Computed values

Compound; Symmetry; Theory; Strongest infrared line [cm-1]; Strongest infrared line's intensity [km/mol]; Total infrared intensity [km/mol]; Highest polar longitudinal frequency [cm-1]
hexagonal BaSrMn2O6 (barium strontium manganese oxide); P6_3/mmc; r2SCAN+U and HSE06; 535; 4120; 11894; 773
monoclinic silver thiocyanate; -; r2SCAN; 2177; 607; 1112; 2196
triclinic GaSO4F; P-1; r2SCAN; 1146; 1163; 4331; 1269
triclinic BaCuZn2F8 (barium copper zinc fluoride); P-1; r2SCAN and HSE06; 418; 452; 2435; 537